Computed values

* wurtz-stannite Cu2CdSiS4(110) on trigonal Se(10-10): r2SCAN+rVV10 with HSE06 band edges valence band offset ΔEv (positive if lower in Se) 0.01 eV, conduction band offset ΔEc (positive if lower in Se) 0.79 eV
* orthorhombic SiP2 (space group Pbam, #55), As replacing P (As_{P}), Wyckoff position 4h (0.11, 0.61, 0.5), at the chemical potential limit most favourable to the defect: r2SCAN+rVV10 with HSE06 band edges (remark: Its formation energy is below zero at every Fermi level, so either the crystal takes up this defect in bulk, or a competing phase that would limit it isn't listed) midgap formation energy -0.13 eV
* SnSe(010) (Cmcm)/hexagonal InGaO3(11-20): r2SCAN+rVV10 work of separation 0.966 J m-2, shortest distance across the interface 2.30 angstrom, dipole-induced potential shift at the interface 0.106 eV
* orthorhombic Ca2MgNi2 (space group Immm, #71): DFT (r2SCAN) mean atoms-in-molecules (AIM) basin volume for Ca 15.2 Å^3, mean atoms-in-molecules (AIM) basin volume for Mg 11.9 Å^3, mean atoms-in-molecules (AIM) basin volume for Ni 31.1 Å^3
* C23H30O9 (space group P1): r2SCAN+rVV10 shear modulus 4.6 GPa, Young's modulus (Y) 12.0 GPa, Poisson ratio (ν) 0.31, crystal density 1.37 g/cm³, bulk modulus B 9.8 GPa, universal anisotropy index A^U 1.5
* trigonal PdCrIrO6 (space group P-31c, #163): DFT (r2SCAN) magnetization 0.13 T, spin polarization of the density of states at the Fermi level 100 %
* triclinic C6H6CeNO8S (space group P-1, #2): r2SCAN+rVV10 H–O nearest-neighbor distance 0.98 angstrom, H–C nearest-neighbor distance 1.08 angstrom, C–O nearest-neighbor distance 1.25 angstrom, N–O nearest-neighbor distance 1.31 angstrom, smallest carbon–carbon separation d_min 1.37 angstrom, O–S nearest-neighbor distance 1.46 angstrom
* monoclinic PdGeSeS2 (space group C2/m, #12), holes: r2SCAN with spin–orbit coupling (remark: The undoped crystal's own electrons and holes change the coefficient by 10 μV/K or more up to 10¹⁸ per cm³ at 900 K, and the second set's often at heavier doping and lower temperature too. Those values hang on the gap, and on giving electrons and holes the same relaxation time. r2SCAN usually makes a gap too narrow) Seebeck coefficient at 300 K and a carrier concentration of 1e+18 cm⁻³ 521 μV K⁻¹, Seebeck coefficient at 300 K and a carrier concentration of 1e+19 cm⁻³ 324 μV K⁻¹, Seebeck coefficient at 300 K and a carrier concentration of 1e+20 cm⁻³ 141 μV K⁻¹, Seebeck coefficient at 300 K and a carrier concentration of 1e+21 cm⁻³ 57 μV K⁻¹